First-principles data

Task: estimate the r2SCAN result for Rb2ZnSnTe4 in I-42m.
Answer: volume per atom 36.0 Å³/atom

Task: estimate the r2SCAN+rVV10 result for K6Au2ICl3 in C2/m.
Answer: volume per atom 34.0 Å³/atom

Q: What does r2SCAN give for Nb2Co2In in P4/mbm?
A: The volume per atom is 15.2 Å³/atom.

Q: What does r2SCAN give for Ba2Ir2S5 in P2_1/m?
A: The volume per atom is 24.0 Å³/atom.

Q: What does r2SCAN+rVV10 give for CsPaAs2 in R-3m?
A: The volume per atom is 32.8 Å³/atom.

Task: estimate the optB88-vdW result for NbSn in P213.
Answer: volume per atom 20.7 Å³/atom

Q: What does LDA give for Al2InGaTe2SeS in Cm?
A: The volume per atom is 27.8 Å³/atom.

Q: What does r2SCAN+rVV10 give for C13H14BrNO3S in P-1?
A: The volume per atom is 9.9 Å³/atom.

Task: estimate the PET-OMAD-S (machine-learned potential) result for Mo3Ir in Pm-3n.
Answer: volume per atom 15.1 Å³/atom

Task: estimate the r2SCAN+rVV10 result for K2MgTe2 in Cmc2_1.
Answer: volume per atom 36.7 Å³/atom

Q: What does BEEF-vdW give for SAt in P-1 (remark: doubtful: it relaxed to a cell whose proportions differ from the given one's by over 8%)?
A: The volume per atom is 44.3 Å³/atom.

Task: estimate the SevenNet-l3i5 (machine-learned potential) result for MgZn4SSe4 in I-4m2 (+1% uniaxial strain along [001]).
Answer: volume per atom 23.6 Å³/atom

Task: estimate the PBEsol result for Ti3Zn2Al in P2/m.
Answer: volume per atom 15.1 Å³/atom

Task: estimate the r2SCAN result for LaNi6Ga6 in Immm.
Answer: volume per atom 13.9 Å³/atom

Q: What does r2SCAN give for Ba2HfTiO6 in Fm-3m?
A: The volume per atom is 13.6 Å³/atom.

Q: What does SevenNet-l3i5 (machine-learned potential) give for RbKSc2As2O in I4mm?
A: The volume per atom is 24.2 Å³/atom.